[r2SCAN+rVV10] rhombohedral As3LaMg3 (R-3), T/K = 300: grain-interior phonon thermal conductivity parallel to a at 100 nm grain size = 2.4 W/(m·K), intragrain lattice thermal conductivity along b for a grain size of 100 nm = 2.4 W/(m·K), single-grain lattice thermal conductivity κl (c axis, 100 nm grain) = 2.5 W/(m·K)
[HSE06] tetragonal Cd4HgSe5 (I-4): calculated lowest direct band-gap energy E_dir = 1.136 eV
[r2SCAN+rVV10 with HSE06 band edges] vertical LaOI/Sb2Te3 heterostructure of monolayers (remark: this method failed a lab check: barrier for holes): hole barrier from Sb2Te3 into LaOI = 1.83 eV
[r2SCAN] monoclinic O6RuSr2Tm (P21/c), 99Ru Mössbauer spectrum: Ru isomer shift δ (vs. Ru metal) = 0.09 mm/s, nuclear quadrupole coupling constant of ruthenium = 0.03 mm/s, principal EFG component Vzz at the Ru site = 0.40 ×10²¹ V/m², EFG asymmetry (Ru) = 0.98
[r2SCAN] orthorhombic B4Ca2Co2Ir2Rh (Fmmm): color coordinate L* = 75, a* coordinate in CIELAB color space = 2, b* value = 3, CIE 1976 a,b chroma = 3
[r2SCAN] monoclinic Al2O3 (Pm): distance to the convex hull = 114 meV atom⁻¹, cohesive energy Ec = 6.34 eV per atom, volumetric mass density = 3.05 g/cc [experimental value: Al2O3 (phase not stated): cohesive energy = 3076 kJ/mol (298.15 K, enthalpy of atomisation at 298 K), density = 4 g/cm³ (fibre)]
[a dielectric-dependent hybrid+SOC] junction between BaGeO3 and BiScO3 (substrate: BiScO3(001)): hole barrier from BaGeO3 into BiScO3 = -0.757 eV, calculated bandgap of BaGeO3 = 1.899 eV, calculated bandgap of BiScO3 = 3.488 eV
[r2SCAN] trigonal AuCo8Zr3 (P3m1): absolute value of the spin moment μS at the Zr site (SOC included) = 0.37 μ_B, net spin magnetic moment including spin–orbit interaction = 10.23 μB per formula unit
[LDA] rock-salt ZnO (Fm-3m), +1.5% uniaxial strain along [001]: strain energy per atom = 0.920 meV atom⁻¹, uniaxial stress (tension positive) = 2.187 GPa
[r2SCAN with HSE06 band edges] triclinic La4O12Zr3 (P1), Cl substitutional on O, Wyckoff site 1a, x = 0.66, y = 0.49, z = 0.18: ZPL (h⁺ capture at q = 0) = 4.27 eV, ⟨ħω⟩ (h⁺ capture, initial q = 0) = 45 meV, emission peak energy for radiative hole capture in charge state 0 = 3.08 eV
[r2SCAN] trigonal Ga3InN3Sb (P3m1): lowest zone-centre optic mode frequency (negative when imaginary) = 34.56 cm-1
[HSE06] orthorhombic AsCaLi (Pnma): calculated direct gap Eg^dir = 1.86 eV
[r2SCAN] monoclinic BaO4SiZn (Cm): ⟨V_Bader⟩(Ba) = 26.0 Å3, ⟨V_Bader⟩(Zn) = 9.8 Å3, ⟨V_Bader⟩(Si) = 2.8 Å3, ⟨V_Bader⟩(O) = 17.2 Å3
[r2SCAN] triclinic Ho2O14S2Te2Zn (P-1): bulk modulus B0 = 54 GPa
[r2SCAN+rVV10] C16H18O6 (P-1): C24 = -1.5 GPa, C25 = -0.4 GPa, C26 = -0.9 GPa, C34 = 1.6 GPa, C35 = -10.2 GPa, C36 = -3.3 GPa
[MACE-MPA-0+D3(BJ) (machine-learned potential)] trigonal Br6Li2Ti (P-31m): c44 = 4.74 GPa, Poisson's ratio (Voigt–Reuss–Hill average) = 0.259
[r2SCAN] monoclinic Ca2P2S6 (P21/c), T/K = 300: lattice contribution to the thermal conductivity = 1.3 W/(m·K), κL (isotopically pure) = 1.3 W/(m·K), lattice thermal conductivity including grain-boundary scattering (100 nm grains) = 1.1 W/(m·K), phonon thermal diffusivity Dph = 0.81 mm²/s, CV = 1.60 MJ/(m³ K), heat-capacity-weighted mean anharmonic linewidth relative to frequency (%) = 2.7
[PBEsol] rhombohedral CaO6Sc2Zr (R3): lowest zone-centre optic mode frequency (negative when imaginary) = 172.7 cm-1, mean high-frequency relative permittivity = 4.558, orientationally averaged refractive index in the long-wavelength limit = 2.135, optical anisotropy Δn (ne − no) = -0.073
[the study of a defect in DD-RSH-CAM (with r2SCAN+rVV10's lattice and size correction)] chalcopyrite AlCuS2, Be substitutional on Al: defect acceptor level above the VBM (DD-RSH-CAM) = 1.38 eV, DD-RSH-CAM energy separation between the deepest defect level and the nearer of the VBM and CBM = 1.38 eV
[r2SCAN] TiNi5Si (P4/mmm): real part ε1 of the complex permittivity for 633 nm light = 0.18, imaginary part of the dielectric function at 633 nm = 42
[HSE06] Fr3H2F (Immm): calculated E_gap = 3.36 eV
[r2SCAN] CaNiIr2Ga4 (R-3m): electronic density of states N(EF) with SO coupling = 0.54 per eV per atom
[r2SCAN] T-O4TaY (I41/a): mn* parallel to the (001) plane = 1.8 m_0, c-axis electron effective mass = 26 m_0
[r2SCAN] tetragonal Ca5SbSn2 (I4/mcm): C11 = 82.9 GPa, C12 = 19.0 GPa, C13 = 22.1 GPa, C33 = 49.8 GPa, C44 = 29.2 GPa, C66 = 34.8 GPa
[PBEsol] LaCoPO (P4/nmm): electron–phonon transport coupling constant λtr for minority-spin carriers = 0.15
[r2SCAN+rVV10] tetragonal CuInMg2S4 (I-42m): shear modulus μ = 22 GPa, tensile modulus = 61 GPa
[r2SCAN] orthorhombic CsF6GaMg (Imma): formation enthalpy = -3.33 eV per atom
[r2SCAN+D4] Sb2Te (P-3m1): formation enthalpy = 0.02 eV per atom
[r2SCAN with HSE06's opening] a-SiO2/largely crystalline HfO2 with a layer of (Sn,Sr)Ox, Sn:Sr = 50:50 (remark: a learned potential made the glass): calculated slab Eg = 3.865 eV
[r2SCAN and r2SCAN+rVV10] tetragonal Ba2Bi2SSr2 (I4/mmm): highest polar LO phonon frequency = 338 cm-1
[r2SCAN+rVV10] FrEuSb (P4/nmm): magnetization M = 2.33 μ_B/atom
[r2SCAN+rVV10] AgSnSbSe3 (P21/m): principal EFG component Vzz at the Ag site = -3.82 ×10²¹ V/m², EFG asymmetry (Ag) = 0.64, principal EFG component Vzz at the Sn site = 8.06 ×10²¹ V/m², EFG asymmetry (Sn) = 0.03, principal EFG component Vzz at the Sb site = -7.06 ×10²¹ V/m², EFG asymmetry (Sb) = 0.21